First-principles data

| compound | space group | theory | average first-shell bond length around the Te site [angstrom] |
|---|---|---|---|
| MgBe₂Te₃ | Cc | r²SCAN | 2.512 |